{"compound": "Si11C", "space_group": "P3m1", "method": "HSEsol", "volume of the unit cell (Z = 1) [Å³]": 218.2, "volume per atom [Å³]": 18.18}
{"compound": "trigonal Pd₄Se₃Te₅", "space_group": "P3m1", "method": "GGA-PBEsol", "volume of the unit cell [Å³]": 265.0, "number of formula units Z": 1}